Computed values

Calculations on Ho2Ni14Sn3 (R-3m, #166) with DFT (PBE) yield a unit cell volume (hexagonal axes, Z = 3) of 807.1 Å³.
With PET-MAD-S 1.6 (machine-learned potential), we obtain for Zr5Cu2In (I4/mmm, #139) a cell volume of 313.9 Å³ and a number of formula units Z of 2.
Calculations on Fe3NiB4 (Imm2, #44) with DFT (PBEsol) yield a volume of the unit cell of 124.4 Å³ and a number of formula units Z of 2.
Calculations on EuAgO2 (R-3m) with SevenNet-l3i5 (machine-learned potential) yield a unit-cell volume (hexagonal axes, Z = 3) of 218.4 Å³ and a volume per atom of 18.20 Å³.
Calculations on BaZnSn (P-6m2, #187) with DFT (r2SCAN) yield a volume of the unit cell (Z = 1) of 95.07 Å³.
Calculations on V2WCr (P4/mmm, #123) with DFT (r2SCAN) yield a volume of the conventional unit cell (Z = 1) of 54.56 Å³ and a volume per atom of 13.64 Å³.
With EAM (force field), we obtain for Pd4Ni (I4/mmm, #139) a unit cell volume (10 atoms) of 141.2 Å³.
With DFT-LDA, we obtain for Na3BiO4 (I-42m, #121) a unit cell volume of 262.0 Å³ and a number of formula units Z of 2.
Calculations on KSrSbO3 (P213, #198) with DFT (r2SCAN) yield a unit-cell volume (24 atoms) of 505.0 Å³.
With r²SCAN+rVV10, we obtain for AgBiSnS3 (P21/m, #11) a unit cell volume of 291.4 Å³ and a number of formula units Z of 2.
With DFT (PBEsol), we obtain for LiPb (P4/mmm, #123) a volume of the unit cell of 43.27 Å³ and a number of formula units Z of 1.
Calculations on Pt7Si (Fm-3m, #225) with DFT (PBEsol) yield a unit cell volume (Z = 4) of 473.5 Å³ and a volume per atom of 14.80 Å³.
With hybrid DFT (HSE06), we obtain for SrAg2Te2 (I4/mmm, #139) a volume of the unit cell (10 atoms) of 279.8 Å³.
Calculations on AlSb (I-4m2, #119) with DFT (PBE) yield a volume of the unit cell of 94.26 Å³ and a number of formula units Z of 2.
With DFT (PBEsol), we obtain for ZnGeP2 (Pmm2) a unit cell volume (Z = 1) of 78.98 Å³ and a volume per atom of 19.74 Å³.
Calculations on SrGeN2 (P21/c) with hybrid DFT (HSE06) yield a cell volume of 243.0 Å³, a number of atoms in the cell of 16 and a volume per atom of 15.19 Å³.
Calculations on Nb2Cr3Mo4 (P-3m1, #164) with hybrid DFT (HSE06) yield a volume of the unit cell (9 atoms) of 130.6 Å³.
With MACE-MPA-0 (machine-learned potential), we obtain for γ′-NbCo3 a unit cell volume (Z = 1) of 48.65 Å³.
Calculations on Li2CuPS4 (I-4) with WC yield a volume of the conventional unit cell of 297.5 Å³, a number of atoms in the cell of 16 and a volume per atom of 18.59 Å³.
Calculations on hexagonal Laves phase NbCr2 with DFT (PBE) yield a volume of the conventional unit cell (12 atoms) of 167.7 Å³.
With r²SCAN+rVV10, we obtain for ordered InAs0.75P0.25 (P-43m, #215) a volume of the unit cell of 219.4 Å³ and a number of atoms in the cell of 8.
Calculations on AlB2-type ScB2 with DFT (PBEsol) yield a conventional cell volume (3 atoms) of 29.57 Å³ and a volume per atom of 9.857 Å³.
Calculations on TaSi (Cmmm) with DFT (r2SCAN) yield a unit cell volume of 62.51 Å³, a number of formula units Z of 2 and a volume per atom of 15.63 Å³.
With r²SCAN+rVV10, we obtain for CsLiReCl6 (P312, #149) a unit cell volume (Z = 1) of 270.9 Å³.